Computed values

Ba<sub>2</sub>PdAu<sub>3</sub> in No. 25 by r2SCAN meta-GGA → interband ε<sub>2</sub> averaged over 800–2500 nm 13